DFT results

compound; symmetry; functional; volume of the unit cell (Z = 1) [Å³]
Rb4CrS4; P-43m, #215; DFT (PBEsol); 277.5